* AlBr₂F in Immm, orthorhombic: r2SCAN+rVV10 net moment 0.00 μB per formula unit
* Rh₂WO₆ in P-31m, trigonal: r2SCANh net moment 0.00 μB per formula unit
* RbBiZnTe3 in Cmcm: r2SCAN+rVV10 net moment 0.00 μB per formula unit
* NaCu3Hf2O6 in C2/m: DFT (r2SCAN) net moment 0.00 μB per formula unit
* Rb₂CoPt₂Se₄ in C2/m, monoclinic: r2SCAN+rVV10 net moment 0.00 μB per formula unit
* RbMgMnCl₆ in C2, monoclinic: DFT (PBEsol) net moment 4.00 μB per formula unit
* Ge2H6BrCl in Pmc21: r2SCAN+D4 net moment 0.00 μB per formula unit
* CsKPt in Pnma, orthorhombic: DFT (r2SCAN) net moment 0.00 μB per formula unit
* CaTmNiGe3 in P6/mmm: DFT (r2SCAN) (remark: 4f moments left out) net moment 0.00 μB per formula unit
* Na₂CeYS₄ in P2/m, monoclinic: DFT (r2SCAN) net moment 1.00 μB per formula unit
* Tl2ZnAlTe5 in Imm2: r2SCAN+rVV10 net moment 0.00 μB per formula unit
* Pb₂SiO₃(TeO₃) in Pmc2₁, orthorhombic: DFT (r2SCAN) net moment 0.00 μB per formula unit
* Ir3Ge7-type Mo₃Sb₇: PBE+D3 net moment 0.00 μB per formula unit
* Na₃FeSiCO₇ in P2₁/m, monoclinic: DFT (r2SCAN) (remark: not the ground state) net moment 5.00 μB per formula unit
* Hg₃As₂Se₆ in I-43m, cubic: r2SCAN+rVV10 net moment 0.00 μB per formula unit
* La₃ONS₂ in C2/m, monoclinic: DFT (r2SCAN) net moment 0.00 μB per formula unit
* Fe₃V₂W(PO₄)₆ in R3, rhombohedral: r2SCAN+U net moment 4.00 μB per formula unit
* Ca₂MgAu₃ in R-3m, rhombohedral: DFT (r2SCAN) net moment 0.00 μB per formula unit
* BaCdCo₂O₅ in P4/mmm, tetragonal: r2SCAN+U+rVV10 net moment 0.00 μB per formula unit
* InGaSe in P21/m: r2SCAN+rVV10 net moment 0.00 μB per formula unit
* CaBiO(PO₄) in P2₁/c, monoclinic: r2SCAN+rVV10 net moment 0.00 μB per formula unit
* PrAuO₃ in R-3c, rhombohedral: SOGGA (remark: doubtful: the cell isn't fully relaxed; another spin order may be lower) net moment 1.58 μB per formula unit
* Zr₂NbAu in P4₂/mmc, tetragonal: DFT (LDA) net moment 0.00 μB per formula unit
* Ba2Fe3NiAs4 in P-1: DFT (r2SCAN) net moment 0.00 μB per formula unit
* ScTi₂Mn in Immm, orthorhombic: DFT (r2SCAN) net moment 0.19 μB per formula unit
* MnFe₂Pt₃ in P4/mmm, tetragonal: MS1 (remark: not the ground state) net moment 11.61 μB per formula unit
* CrVBr₄ in C2/c, monoclinic: r2SCAN+U net moment 0.00 μB per formula unit
* In₇Si in P2₁/m, monoclinic: DFT (PBEsol) net moment 0.00 μB per formula unit
* Co₂IrNi₃Ga₂ in P-4m2, tetragonal: PBEsol+SOC (remark: another spin order may be lower) net moment 4.18 μB per formula unit
* CoAg in R-3m, rhombohedral: DFT (PBEsol) (remark: another spin order may be lower) net moment 1.65 μB per formula unit
* Yb₂Ni₁₂P₇ in P-6, hexagonal: r2SCAN+rVV10 net moment 0.00 μB per formula unit
* Cs₂CdP₂O₇ in Pnma, orthorhombic: DFT (r2SCAN) net moment 0.00 μB per formula unit